Calculated properties

## NaTlS (P4/nmm)
r²SCAN+rVV10 results
cell volume V: 148.9 Å³
number of formula units Z: 2
volume per atom: 24.81 Å³

## In$_{2}$Ga$_{3}$N$_{2}$As$_{3}$ (Imm2)
PET-MAD-S 1.6 (machine-learned potential) results
cell volume (Z = 2): 389.7 Å³

## MgZn7Se8 (F-43m)
r2SCAN meta-GGA results
cell volume V: 1482 Å³
number of atoms in the cell: 64

## In3Ir5S12 (Cc)
r²SCAN+rVV10 results
unit cell volume: 1606 Å³
number of atoms in the cell: 80
volume per atom: 20.08 Å³